r²SCAN with HSE06's shift gives HfSiAlOxNy glass (Hf:Si:Al = 55:35:10, O:N = 62:38) (remark: a learned potential made the glass) a calculated Tauc-plot optical bandgap of 4.027 eV and a refractive index at 633 nm of 2.124.
r²SCAN with HSE06's shift gives amorphous Si32Te53S15 (remark: a learned potential made the glass; this method failed a lab check: Tauc gap, between like materials) a calculated Tauc-plot optical bandgap of 1.27 eV.
r²SCAN with HSE06's shift gives amorphous Sb39Te61 (remark: a learned potential made the glass; this method failed a lab check: Tauc gap, between like materials) a calculated Tauc-plot optical bandgap of 0.599 eV.
r²SCAN with HSE06's shift gives SiAlOxNy glass (Si:Al = 56:44, O:N = 91:9) (remark: a learned potential made the glass) a calculated Tauc-plot optical bandgap of 6.021 eV and a refractive index at 633 nm of 1.598.
r²SCAN with HSE06's shift gives amorphous Ta48Hf40Si12 oxide (remark: a learned potential made the glass) a calculated Tauc-plot optical bandgap of 4.885 eV and a refractive index at 633 nm of 2.014.
r²SCAN with HSE06's shift predicts that amorphous Ge25P6Se69 (remark: a learned potential made the glass; this method failed a lab check: Tauc gap, between like materials) has a calculated Tauc-plot optical bandgap of 1.680 eV.
r²SCAN with HSE06's shift gives amorphous Si69Al16Ti15 oxide (remark: a learned potential made the glass) a calculated Tauc-plot optical bandgap of 4.872 eV and a refractive index at 633 nm of 1.577.
r²SCAN with HSE06's shift gives amorphous Si89Zn11 oxide (remark: a learned potential made the glass) a calculated Tauc-plot optical bandgap of 6.063 eV and a refractive index at 633 nm of 1.495.
r²SCAN with HSE06's shift predicts that amorphous Ge20P12In8Se60 (remark: a learned potential made the glass; this method failed a lab check: Tauc gap, between like materials) has a calculated Tauc-plot optical bandgap of 1.555 eV.
r²SCAN with HSE06's shift gives La0.6Al0.21Zr0.1Ta0.09O1.64 glass (remark: a learned potential made the glass) a calculated Tauc-plot optical bandgap of 5.259 eV and a refractive index at 633 nm of 2.011.
r²SCAN with HSE06's shift gives Si0.58B0.22Al0.2O1.79 glass (remark: a learned potential made the glass) a calculated Tauc-plot optical bandgap of 7.24 eV and a refractive index at 633 nm of 1.472.
r²SCAN with HSE06's shift gives amorphous Ge38Sb26Se36 (remark: a learned potential made the glass; this method failed a lab check: Tauc gap, between like materials) a calculated Tauc-plot optical bandgap of 0.418 eV.
r²SCAN with HSE06's shift gives SiZrOxNy glass (Si:Zr = 81:19, O:N = 36:64) (remark: a learned potential made the glass) a calculated Tauc-plot optical bandgap of 3.663 eV and a refractive index at 633 nm of 2.002.
r²SCAN with HSE06's shift gives Ge0.35Te0.34Se0.31 glass (remark: a learned potential made the glass; this method failed a lab check: Tauc gap, between like materials) a calculated Tauc-plot optical bandgap of 0.699 eV.
r²SCAN with HSE06's shift predicts that amorphous Al82Hf18 oxynitride with 36% N (remark: a learned potential made the glass) has a calculated Tauc-plot optical bandgap of 4.497 eV and a refractive index at 633 nm of 1.950.
r²SCAN with HSE06's shift predicts that amorphous Sb41Te31Se28 (remark: a learned potential made the glass; this method failed a lab check: Tauc gap, between like materials) has a calculated Tauc-plot optical bandgap of 0.873 eV.
r²SCAN with HSE06's shift gives Ta0.65Ga0.35O2.15 glass (remark: a learned potential made the glass) a calculated Tauc-plot optical bandgap of 4.847 eV and a refractive index at 633 nm of 1.962.
r²SCAN with HSE06's shift predicts that Ta0.66Nb0.23Ti0.11O2.445 glass (remark: a learned potential made the glass) has a calculated Tauc-plot optical bandgap of 4.399 eV and a refractive index at 633 nm of 2.162.
r²SCAN with HSE06's shift predicts that SiBOxNy glass (Si:B = 55:45, O:N = 63:37) (remark: a learned potential made the glass) has a calculated Tauc-plot optical bandgap of 5.121 eV and a refractive index at 633 nm of 1.667.
r²SCAN with HSE06's shift predicts that SiZrAlOxNy glass (Si:Zr:Al = 69:18:13, O:N = 42:58) (remark: a learned potential made the glass) has a calculated Tauc-plot optical bandgap of 3.862 eV and a refractive index at 633 nm of 1.992.
r²SCAN with HSE06's shift gives Ta0.77Ga0.14Si0.09O2.315 glass (remark: a learned potential made the glass) a calculated Tauc-plot optical bandgap of 4.744 eV and a refractive index at 633 nm of 1.989.
r²SCAN with HSE06's shift predicts that Ga0.29Ge0.12Te0.59 glass (remark: a learned potential made the glass; this method failed a lab check: Tauc gap, between like materials) has a calculated Tauc-plot optical bandgap of 0.885 eV.
r²SCAN with HSE06's shift predicts that Ge0.27Si0.22Te0.24Se0.27 glass (remark: a learned potential made the glass; this method failed a lab check: Tauc gap, between like materials) has a calculated Tauc-plot optical bandgap of 1.03 eV.